{"compound": "Li4GeSe4", "space_group": "P-43m, #215", "method": "HSEsol", "magnetic moment per formula unit [μB]": 0.00}
{"compound": "calcium metagermanate perovskite", "space_group": "Pnma, #62", "method": "DFT-r2SCAN", "magnetic moment [μB per formula unit]": 0.00}
{"compound": "V4SiTe8", "space_group": "F-43m", "method": "rMS-RPBEl", "total magnetic moment [μB/formula unit]": 4.17}
{"compound": "Fe7O4(PO4)4", "space_group": "P-1, #2", "method": "r2SCAN+U", "magnetic moment [μB/formula unit]": 4.00}
{"compound": "Sm3ReO8", "space_group": "P21/c", "method": "DFT-r2SCAN", "remark": "4f moments left out", "net moment per formula unit [μB]": 0.00}
{"compound": "Zr3Zn2O", "space_group": "P4132", "method": "revTPSS", "net moment [μB/formula unit]": 0.00}
{"compound": "Cd4Cr2O7", "space_group": "P63/mmc", "method": "PBE+U", "remark": "another spin order may be lower", "magnetic moment [μB/formula unit]": 6.0}
{"compound": "DyOF", "space_group": "R-3m", "method": "HSE06+D3", "remark": "4f moments left out", "total magnetic moment per formula unit [μB]": 0.00}
{"compound": "Cs5BiWO3", "space_group": "Cmc21", "method": "r2SCAN+rVV10", "remark": "the magnetic order is undecided", "net magnetic moment [μB per formula unit]": 0.71}
{"compound": "NaRu4O8", "space_group": "I4/m", "method": "DFT-r2SCAN", "net magnetic moment [μB/formula unit]": 0.00}
{"compound": "BeAl2Sn2N4", "space_group": "P3m1, #156", "method": "r2SCAN+rVV10", "net moment [μB/formula unit]": 0.00}
{"compound": "K2TiRuF6", "space_group": "Fm-3m, #225", "method": "r2SCAN+D3(BJ)-ATM", "remark": "doubtful; another spin order may be lower", "net moment per formula unit [μB]": 2.0}
{"compound": "Fe4Co3", "space_group": "Cm, #8", "method": "DFT-r2SCAN", "total spin moment [μB per formula unit]": 16.69}
{"compound": "B20 CoGe", "space_group": "P213", "method": "DFT-r2SCAN", "remark": "other calculations of this phase find no net moment", "total spin moment [μB per formula unit]": 0.95}
{"compound": "Ni3Rh3Al2", "space_group": "Pmmm", "method": "DFT (LDA)", "total spin moment per formula unit [μB]": 0.32}
{"compound": "EuZr(AsO4)2", "space_group": "C2/m, #12", "method": "DFT-r2SCAN", "net magnetic moment [μB/formula unit]": 0.00}
{"compound": "LiMn(HPO4)2", "space_group": "P2_12_12, #18", "method": "r2SCAN+U", "total spin moment per formula unit [μB]": 4.00}
{"compound": "LiHgAsO4", "space_group": "I-4, #82", "method": "DFT-r2SCAN", "total spin moment [μB/formula unit]": 0.00}
{"compound": "Heusler Co2FeSi", "method": "DFT-r2SCAN", "net moment per formula unit [μB]": 5.98}
{"compound": "Ba2PtSiO6", "space_group": "C2/c, #15", "method": "DFT-r2SCAN", "net magnetic moment [μB per formula unit]": 0.00}
{"compound": "AgZnMn4Se8", "space_group": "F-43m", "method": "DFT-r2SCAN", "magnetic moment [μB/formula unit]": 15.00}
{"compound": "YBi3O6", "space_group": "R3c", "method": "DFT-r2SCAN", "magnetic moment [μB/formula unit]": 0.00}
{"compound": "Sr2YRuO6 (strontium yttrium ruthenate)", "space_group": "P4/mmm, #123", "method": "MVS", "remark": "doubtful; another spin order may be lower", "total magnetic moment [μB/formula unit]": 2.97}
{"compound": "Ba3RuMn2O9", "space_group": "R3m, #160", "method": "DFT-PBE", "remark": "other calculations of this phase find no net moment", "net moment [μB/formula unit]": 2.00}
{"compound": "ZrNI", "space_group": "P21/c", "method": "r2SCAN+D3", "magnetic moment [μB/formula unit]": 0.00}
{"compound": "Li6AgBr8", "space_group": "Fm-3m, #225", "method": "DFT-r2SCAN", "total magnetic moment [μB per formula unit]": 1.00}
{"compound": "Fe3Co4PdB8", "space_group": "P1", "method": "DFT-PBEsol", "remark": "another spin order may be lower", "total magnetic moment [μB/formula unit]": 1.76}
{"compound": "Cs(O2)4", "space_group": "Immm, #71", "method": "r2SCAN+rVV10", "magnetic moment [μB/formula unit]": 0.00}
{"compound": "LiCoV4O8", "space_group": "F-43m, #216", "method": "DFT-r2SCAN", "net magnetic moment [μB/formula unit]": 4.00}
{"compound": "Ra3SiO", "space_group": "Pnma, #62", "method": "r2SCAN+rVV10", "net moment [μB/formula unit]": 0.00}
{"compound": "BiCd4O(BO3)3", "space_group": "Cm", "method": "DFT-r2SCAN", "total magnetic moment [μB per formula unit]": 0.00}
{"compound": "WReS3Se", "space_group": "P3m1", "method": "DFT-r2SCAN", "remark": "another spin order may be lower", "magnetic moment [μB per formula unit]": 0.75}